Computed values

| compound | symmetry | system | method | remark | result |
|---|---|---|---|---|---|
| GeSiC2 | R3m | at 20 GPa | GFN1-xTB (tight binding) | - | V/N 11.1 Å^3/atom |
| Sc-on-Ga or Sc-on-In substitutional defect at the interface of In0.5Ga0.5As on (001) InP | - | 0.72×10¹⁴ per cm² | DFT (r2SCAN) | - | segregation energy E_seg from the InP interior -0.01 eV; segregation energy E_seg from the In0.5Ga0.5As interior -0.16 eV; band offset shift (In0.5Ga0.5As − InP) 0.00 eV |
| Rb4OF2 | Pbam | - | r2SCAN+rVV10 | - | effective mass of electrons along the crystallographic a axis 0.45 m_0; effective electron mass in the c direction 0.45 m_0; conduction-band effective mass along b 0.48 m_0 |
| Zr2MnFe3 | P63/mmc | - | DFT (r2SCAN) | - | elastic constant C11 256 GPa; elastic constant C12 86.4 GPa; elastic constant C13 60.6 GPa; elastic constant C33 231 GPa; elastic constant C44 67.2 GPa |
| L12 ZrRh3 | - | - | DFT (r2SCAN) | - | electron-phonon resistivity at 300 K 12.0 uOhm cm |
| epsilon-NbN | P63/mmc | - | DFT (r2SCAN) | - | average Nb Bader charge 1.62 e; average N Bader charge -1.62 e |
| C18H22CoN4O16 | P-1 | - | r2SCAN+rVV10 | - | saturation magnetization 0.059 T |
| PuH2Cl | R-3m | - | r2SCAN+rVV10 | - | net magnetic moment μ 0.00 μB per atom |
| Ir2AgAuSn8 | I4/mmm | - | PET-OMat-S (machine-learned potential) | - | bulk modulus B 73 GPa |
| SrMgH4 | Cmc21 | - | DFT (r2SCAN) | - | BTE-calculated LTC along the a axis at room temperature using r2SCAN 5.32 W m-1 K-1; κ_lat,b (300 K, BTE, r2SCAN) 1.92 W m-1 K-1; c-axis phonon thermal conductivity κ_ph at room temperature (Boltzmann transport equation, r²SCAN meta-GGA) 2.84 W m-1 K-1; Λ_50 at room temperature (phonon BTE, r2SCAN) 26.5 nm; average LTC at room temperature excluding isotope scattering, from r2SCAN Boltzmann transport calculations 3.43 W m-1 K-1; proportion of heat-carrying phonon scattering due to four-phonon interactions in an r2SCAN BTE calculation at room temperature 19.0 % |
| RbCuCo2Br8 | P-3 | - | r2SCAN+U+rVV10 | - | E_form -0.72 eV per atom |
| Cs3TlBr4 | P2/c | - | r2SCAN shifted to the HSE06 gap + spin-orbit coupling | - | long-wavelength refractive index 1.75; electronic contribution to the dielectric constant 3.05; index of refraction n for 589 nm light 1.79; optical anisotropy Δn in the long-wavelength limit 0.007; birefringence at 589 nm 0.009; ν_d 23 |
| Lu2Ni21B6 | Fm-3m | - | DFT (r2SCAN) | - | volume scaling exponent of the magnetic moment 5.33; inverse volume compressibility 223 GPa |
| La6GaSi2 | Immm | - | DFT (r2SCAN) | - | ε″ (interband, 0.5 eV) 64; ε″ (interband, 0.75 eV) 46; ε″ (interband, 1 eV) 38; ε″ (interband, 1.25 eV) 36; ε″ (interband, 1.5 eV) 28; ε″ (interband, 2 eV) 22 |
| LaNi5Al2 | I4/mmm | - | hybrid DFT (HSE06) | - | E_form -0.42 eV per atom |
| Rb2NaDyCl6 | Fm-3m | - | r2SCAN+rVV10 | 4f levels left out | energy above hull (E_hull) 15 meV/atom; theoretical density 3.24 g cm⁻³ |